Computed values

Nb$_{4}$V$_{2}$C$_{3}$ [No. 157] by PBEsol → cell volume V 115.1 Å³, number of formula units Z 1
Ag$_{2}$Zn$_{8}$Ga [No. 12] by r²SCAN+D3(BJ)-ATM → cell volume V 328.6 Å³, number of atoms in the cell 22, volume per atom 14.94 Å³
ZnTe [P63mc] by PBE → cell volume V (8 atoms) 234.8 Å³
BiPdTe [No. 31] by r²SCAN+rVV10 → cell volume V 155.5 Å³, number of formula units Z 2
LuVSe4 [I41/amd] by PBE → cell volume V (Z = 4) 656.4 Å³
Mg$_{3}$La [No. 221] by HSE06 → cell volume V 113.3 Å³, number of formula units Z 1
Sc$_{3}$Zr$_{4}$N$_{8}$ [No. 12] by r²SCAN → cell volume V (Z = 2) 374.4 Å³, volume per atom 12.48 Å³
Al$_{3}$InP$_{4}$ [No. 215] by PET-OMat-S (machine-learned potential) → cell volume V (8 atoms) 176.9 Å³